Simulation summary

crystal	space group	method	result
Ba4Ga2O12TeTi	C2/m, monoclinic	DFT-r2SCAN	cell volume (40 atoms) 521.2 Å³
C2Ca-I	I4/mmm, tetragonal	PET-OMAD-S (machine-learned potential)	cell volume (6 atoms) 92.48 Å³
BIn5N6	P3m1, trigonal	DFT-PBE	cell volume (12 atoms) 174.4 Å³
Ag3Au3Sb2 (silver gold antimonide)	R3m, rhombohedral	PET-OMat-S (machine-learned potential)	cell volume (hexagonal axes) 482.1 Å³; number of atoms in the cell 24; volume per atom 20.09 Å³
Zr2GaN (zirconium gallium nitride)	P63/mmc, hexagonal	DFT-r2SCAN	cell volume (8 atoms) 128.9 Å³; volume per atom 16.11 Å³
BaLa5S8 (barium lanthanum sulfide)	I-4, tetragonal	DFT-HSE06	cell volume (Z = 2) 684.1 Å³
TiC2	P6/mmm	DFT-PBEsol	cell volume (3 atoms) 23.03 Å³
LaBiAl2O6 (lanthanum bismuth aluminum oxide)	P4/nbm, tetragonal	MACE-MPA-0 (machine-learned potential)	cell volume (Z = 2) 223.6 Å³; volume per atom 11.18 Å³